Crystal & Symmetry & System & Method & Remark & Result & experimental value \\
\hline
Ca4Cu & #12 & - & r2SCAN & - & permittivity at 633 nm (ε1) -9.0; permittivity at 633 nm (ε2) 4.1 & - \\
Ca5Zn6 & #65 & - & r2SCAN & - & resistivity times mean free path along worst axis 23.7 ×10⁻¹⁶ Ω m² & - \\
Heusler MnCo2Si & #225 & +1.6% biaxial strain in the (001) plane, other dimensions held & PBEsol & - & density of states within about 0.2 eV of the Fermi level 0.312 states/eV per atom; mean Fermi velocity 5.030 10⁵ m/s; spin polarisation near the Fermi level 98.81 %; largest spin moment on one atom 2.967 μB; energy relative to the unstrained cell 8.668 meV/atom; mean in-plane stress, positive in tension 7.911 GPa & unstrained MnCo2Si (Heusler, Fm-3m): ordered moment 3.57 μB (for Mn) \\
Be3ZnS2Te2 & #156 & - & PBEsol & without LO-TO splitting & top optical phonon 603 cm⁻¹ & - \\
inverse spinel CoFe2O4 & #74 & - & revPBE+D3 & D3 may have made this false; in the model cell's axes, which needn't be the real crystal's & elastic constant C11 272 GPa; elastic constant C12 121 GPa; elastic constant C13 139 GPa; elastic constant C33 229 GPa; elastic constant C44 57.2 GPa; elastic constant C66 45.4 GPa & - \\
trigonal BaMg2Bi2(0001) covered by orthorhombic SrSnO3(010) & - & - & r2SCAN+rVV10 & - & work of separation 2.16 J/m²; shortest distance across 1.98 Å & - \\
Mo4Fe4GeSi3 & #31 & - & r2SCAN & - & energy of formation -0.22 eV per atom & - \\
CoNiAl2 & #26 & - & HISS & doubtful: it relaxed to a cell whose proportions differ from the given one's by over 8% & calculated band gap 0.00 eV & - \\
1T-PdSe2 & - & +2% uniaxial strain along [1-100], other dimensions held & LDA & - & reflectance at 589 nm 69.09 %; refractive index at 589 nm 2.724; extinction coefficient at 589 nm 4.624; refractive index at 193 nm 1.807; extinction coefficient at 193 nm 1.118 & - \\
Ca2PF & #59 & +1% biaxial strain in the (001) plane & PBEsol+D3 & without LO-TO splitting & top optical phonon 351 cm⁻¹ & - \\
Tl2POF5 & #107 & - & HSE06 & - & calculated least direct gap 4.61 eV; calculated band gap with spin-orbit coupling 4.40 eV; calculated least direct gap with spin-orbit coupling 4.40 eV & - \\
Sc3Pd4Ga & #123 & - & r2SCAN & - & states at the Fermi level per eV per atom of its element (Sc 3d) 0.64; states at the Fermi level per eV per atom of its element (Pd 4d) 0.20; states at the Fermi level per eV per atom of its element (Ga 4s) 0.077; states at the Fermi level per eV per atom of its element (Ga 4p) 0.48 & - \\
Al8AsP3Sb4 & C2 & - & r2SCAN & - & hole mass (harmonic mean over directions) 0.311 m_e & - \\
Ge3Bi2S6 & #160 & at 0.5 GPa & rev-vdW-DF2 & - & volume 22.6 Å³ per atom & - \\
Sn5C4O & #71 & - & r2SCAN & - & elastic Debye temperature 473.5 K & - \\
CsGe & #218 & - & r2SCAN & - & electrons per atom (filled shells, Cs 5p) 5.9; band centre from the valence band top (filled shells, Cs 5p) -9.70 eV; electrons per atom (filled shells, Ge 4s) 1.6; band centre from the valence band top (filled shells, Ge 4s) -6.82 eV; electrons per atom (filled shells, Ge 4p) 3.0; band centre from the valence band top (filled shells, Ge 4p) -1.35 eV & - \\
an amorphous solid of 80.0% TeO2, 15.0% Li2O, 5.0% TiO2 by moles & - & - & r2SCAN+rVV10 & a learned potential made the glass & harmonic heat capacity (100 K) 0.203 J/(g K); harmonic heat capacity (150 K) 0.286 J/(g K); harmonic heat capacity (200 K) 0.348 J/(g K); harmonic heat capacity (250 K) 0.394 J/(g K); harmonic heat capacity (300 K) 0.427 J/(g K); harmonic heat capacity (400 K) 0.471 J/(g K) & - \\
TiSi2-type TiGe2 & - & - & LDA & - & lowest optical phonon at the zone centre (negative if imaginary) 92.59 cm⁻¹ & - \\
Ni2GeS3 & #9 & - & r2SCAN & - & net moment 0.00 μB per atom & - \\
NiPtBr6 & R-3 & - & PET-OMat-S (machine-learned potential) & not the ground state & energy of formation -0.37 eV per atom & - \\
RhSnS3 & P21/m & - & r2SCAN+rVV10 & - & elastic constant (C44) 12.3 GPa; elastic constant (C55) 13.8 GPa; elastic constant (C66) 43.0 GPa; elastic constant (C15) -0.5 GPa; elastic constant (C25) 1.5 GPa; elastic constant (C35) 0.2 GPa & - \\
Y3InN & #221 & - & r2SCAN & - & density 5.90 g/cm³; energy above competing phases -97 meV/atom; cohesive energy 5.09 eV/atom; states at Fermi level 0.40 per eV per atom & - \\
LaPd3B & #221 & on the lattice of EuPd3B & PBEsol+SOC & - & density of states within about 0.2 eV of the Fermi level 0.870 states/eV per atom & - \\
tetragonal Ga2AsP(112) [zincblende (110)] on tetragonal ZnGeAs2(110), fit 2 & - & - & r2SCAN+rVV10 & not checked against measurements & valence offset (film less substrate) -0.29 eV; conduction offset (film less substrate) 0.50 eV & - \\
Pr2O2Te & I4/mmm & F on O's site, in the growth that favours it most & r2SCAN with HSE06 band edges & - & formation energy with Fermi level at valence band top (charge +1) -1.90 eV; formation energy with Fermi level at valence band top (charge 0) 0.38 eV & - \\
ZrNCl/GeSe bilayer & - & - & r2SCAN+rVV10 & unreliable, as it has next to no gap & binding energy 14.29 meV/Å²; spacing 3.356 Å; interface dipole -0.104 eV & - \\
IrNiSb & P4/nmm & - & PET-OMat-S (machine-learned potential) & without LO-TO splitting & top optical phonon 242 cm⁻¹ & - \\
La2PtCuN & #123 & - & optB86b-vdW & - & volume 19.9 Å³ per atom & - \\
KNaTiO3 & #15 & - & r2SCAN & - & shear modulus 30.5 GPa; Young's modulus 79.5 GPa; Poisson ratio 0.30; density 3.07 g/cm³; hydrostatic bulk modulus 63.3 GPa; universal anisotropy index 2.5 & - \\
Ca2YPaSb4 & P2/m & - & r2SCAN+rVV10 & - & mean Bader basin volume (Ca) 15.0 Å³; mean Bader basin volume (Y) 17.0 Å³; mean Bader basin volume (Pa) 23.5 Å³; mean Bader basin volume (Sb) 44.1 Å³ & - \\
CsHf3Bi4Sb & #156 & - & r2SCAN & - & energy of formation -0.35 eV per atom & - \\
Y3Pt2Ga9 & #71 & neutral Ga vacancy defect, site 2d at 0.5 0 0.5, Ga-rich & r2SCAN & - & defect formation energy 0.81 eV & - \\